DFT results

We ran r²SCAN on the lithium vanadium nitride LiV2N3 (C2/m, No. 12) and found that its unit cell volume is 199.4 Å³, its number of atoms in the cell is 24 and its volume per atom is 8.310 Å³. When VO (vanadium monoxide) (P-62m, No. 189) is calculated with SevenNet-l3i5 (machine-learned potential) (remark: doubtful: it relaxed to a cell whose proportions differ from the given one's by over 8%), the unit-cell volume is 69.84 Å³ and the number of atoms in the cell is 6. When β-lithium gallate is calculated with r²SCAN, the volume of the conventional unit cell (Z = 4) is 171.5 Å³ and the volume per atom is 10.72 Å³. When Li2Cd2PAs (R3m) is calculated with GGA-PBEsol, the unit-cell volume (hexagonal axes) is 347.5 Å³, the number of formula units Z is 3 and the volume per atom is 19.31 Å³. When Rh7Co2 intermetallic (P-31m, No. 162) is calculated with r²SCAN+rVV10 (remark: not the ground state), the volume of the conventional unit cell (9 atoms) is 118.6 Å³ and the volume per atom is 13.18 Å³. When CaFeO4 (calcium ferrate(VI)) (I4_1/amd, No. 141) is calculated with r²SCAN, the unit cell volume (24 atoms) is 324.7 Å³. When the magnesium selenide MgSe2 (C2/m, No. 12) is calculated with GGA-PBEsol, the unit cell volume is 145.2 Å³ and the number of formula units Z is 2. We ran PBEsol+D3(BJ) on Ga6N2P3As (P3m1, No. 156) and found that its unit cell volume (Z = 1) is 209.5 Å³. We ran r²SCAN on the titanium cobalt tin silicide Ti2Co4SnSi (R-3m, No. 166) and found that its unit cell volume (hexagonal axes) is 306.7 Å³, its number of formula units Z is 3 and its volume per atom is 12.78 Å³. When c-boron arsenide is calculated with r²SCAN+D3(BJ)-ATM, the volume of the unit cell is 108.5 Å³ and the number of atoms in the cell is 8. We ran r²SCAN on CuPtPS2 (Cmc21) and found that its volume of the conventional unit cell (20 atoms) is 331.8 Å³. We ran GGA-PBEsol on the potassium yttrium indium bromide KYIn2Br6 (R3, No. 146) and found that its cell volume V (hexagonal axes) is 1103 Å³ and its number of atoms in the cell is 30. When Ti3Cu5 intermetallic (P4/mmm, No. 123) is calculated with SevenNet-l3i5 (machine-learned potential), the unit cell volume (8 atoms) is 110.1 Å³. When PrPdPb intermetallic (P-62m, No. 189) is calculated with r²SCAN, the unit cell volume is 220.0 Å³ and the number of atoms in the cell is 9. We ran r²SCAN+rVV10 on SbAs (antimony arsenide) (R-3m, No. 166) and found that its cell volume (hexagonal axes, 12 atoms) is 313.9 Å³ and its volume per atom is 26.16 Å³. When CsRbAuI (F-43m) is calculated with PET-MAD-S 1.6+D3(BJ) (machine-learned potential), the cell volume V (16 atoms) is 654.4 Å³ and the volume per atom is 40.90 Å³.